Formula; Symmetry; Case; Method; Remark; Result
Pd5AgTe; P4/mmm; -; r2SCAN; -; volume per atom 17.2 Å³ per atom
ordered Zn₀.₅Mg₀.₅Se₀.₂₅Te₀.₇₅; R3m; +2% uniaxial strain along [11-20], other dimensions held; PBEsol; -; lowest optical-branch frequency at the BZ center (negative for an imaginary mode) 29.62 cm⁻¹
GaAl₂Sb₃; P6₃mc; -; HSE06; -; computed smallest valence-to-conduction band gap at the same k-point 1.101 eV
Zr₄Ru₇Si₆; Im-3m; -; r2SCAN; -; "free-carrier plasma frequency 1.59 eV; Fermi velocity vF (rms) 1.70 ×10⁵ m/s; product of electrical resistivity ρ and carrier mean free path λ 34.7 ×10⁻¹⁶ Ω m²"
LiSrIn; Imma; -; r2SCAN; -; enthalpy of formation -0.39 eV per atom
TlAg₂AsS₄; I222; -; r2SCAN; -; "average phonon frequency of the Tl atoms 41 cm⁻¹; average phonon frequency of the Ag atoms 61 cm⁻¹; average phonon frequency of the As atoms 215 cm⁻¹; average phonon frequency of the S atoms 218 cm⁻¹"
Y2Sc3Ru2; C2/m; -; r2SCAN; metallic, and in good metals electrons carry most of the heat; "K/G 2.75; longitudinal sound velocity 4.52 km s⁻¹; transverse wave speed cT 2.24 km s⁻¹; mean acoustic wave velocity 2.51 km s⁻¹; ΘD 264 K; minimum lattice thermal conductivity 0.63 W/(m K)"
RbCaBrCl₂; P4/mmm; -; r²SCAN+rVV10; -; "ab-plane hole mass 3.6 m0; hole effective mass along the c axis 1.1 m0"
Bi₃S₄; C2/m; -; r²SCAN+rVV10; -; "free-carrier plasma frequency 2.71 eV; Fermi velocity vF (rms) 5.09 ×10⁵ m/s; product of electrical resistivity ρ and carrier mean free path λ 36.4 ×10⁻¹⁶ Ω m²; smallest principal plasma frequency 1.39 eV; ħω_p (max) 3.31 eV; figure of merit ρλ along the optimal transport axis 23.8 ×10⁻¹⁶ Ω m²"
MgAl₂Si₆O₁₆; P1; -; r2SCAN; -; "elastic modulus c11 112 GPa; elastic modulus c12 26.3 GPa; elastic modulus c13 30.4 GPa; elastic modulus c22 93.8 GPa; elastic modulus c23 16.7 GPa; elastic modulus c33 66.8 GPa"
Bi₂(CO₃)₃; I2₁3; -; r2SCAN; -; "pressure derivative of the band gap -24.0 meV/GPa; computed band gap volume deformation potential 1.35 eV; computed slope of the minimum direct gap vs. ln(V/V0) 0.99 eV; K 56.4 GPa"
Sc2ZrCo2; C2/c; -; r2SCAN; -; electronic DOS at the Fermi energy 0.80 per eV per atom
ScIn₂Al; P4/mmm; -; r2SCAN; -; "Sc 3d electron count per atom (filled states) 2.1; occupied Sc 3d band center relative to the Fermi level -1.93 eV; In 5s electron count per atom (filled states) 1.1; occupied In 5s band center relative to the Fermi level -6.13 eV; In 5p electron count per atom (filled states) 2.2; occupied In 5p band center relative to the Fermi level -3.73 eV"
Cd₅BeS₄Se₂; Pmm2; -; PBEsol; -; lowest optical-branch frequency at the BZ center (negative for an imaginary mode) 33.91 cm⁻¹
V₆Mo₅Ni; Immm; -; r2SCAN; -; ρλ along the worst axis 13.8 ×10⁻¹⁶ Ω m²
ZnS; P3m1; -; r2SCAN; -; "elastic modulus c11 130 GPa; elastic modulus c12 59.9 GPa; elastic modulus c13 45.1 GPa; elastic modulus c33 147 GPa; elastic modulus c44 30.6 GPa; elastic modulus c14 0.0 GPa"
LaCuAl₃; I4mm; -; r2SCAN; -; "vibrational free energy at 50 K 37 meV atom⁻¹; vibrational free energy at 100 K 35 meV atom⁻¹; vibrational free energy at 200 K 19 meV atom⁻¹; vibrational free energy at 298 K -6 meV atom⁻¹; vibrational free energy at 600 K -126 meV atom⁻¹; vibrational free energy at 1000 K -345 meV atom⁻¹"
Cs₂PdI₂Cl₄; I4/mmm; -; r²SCAN+rVV10 and r²SCAN; -; average LO phonon energy 12 meV
junction between YLuO₃ and CaZrₓTi₁₋ₓO₃ (x = 0.75), coherently strained to (001)-oriented CaZr₀.₇₅Ti₀.₂₅O₃; -; -; a dielectric-dependent hybrid with spin–orbit coupling; this method failed a lab check: barrier for electrons; conduction band offset ΔEc (positive if lower in the first layer) -2.125 eV
Zn₂NI; Pnma; -; r2SCAN; -; "frequency of the most intense IR-active phonon 682 cm⁻¹; intensity of the strongest IR band 496 km/mol; infrared intensity sum 1771 km/mol; maximum polar-mode LO frequency ωLO 720 cm⁻¹"
Cu₇AgAu₄; C2/m; -; r2SCAN; -; "unscreened Drude plasma energy 6.43 eV; unscreened plasma energy (minimum over polarisation directions) 5.94 eV; plasmonic quality factor −ε1/ε2 at 633 nm 1.1; opaque-surface solar absorptance α_sol 24 %; visible light transmittance of a 10 nm film 36 %; width of the hyperbolic region 0.00 eV"
Cd₄As₂Br₃; Pa-3; -; HSE06; -; computed minimum direct energy gap 1.89 eV
C₂₄H₃₀N₂O₆; P1; -; r²SCAN+rVV10 shifted to the HSE06 gap; -; "n∞ 1.70; optical permittivity ε_opt 2.89; n at 589 nm 1.74; static electronic birefringence 0.148; birefringence value (Δn) at λ = 589 nm 0.183; Abbe no. 22"
beta-CaB₄O₇; -; hole carriers; r²SCAN with spin–orbit coupling; -; "(PF/τ)_max (300 K) 13 ×10¹⁰ W/(m K² s); (PF/τ)_max (600 K) 21 ×10¹⁰ W/(m K² s); (PF/τ)_max (900 K) 23 ×10¹⁰ W/(m K² s)"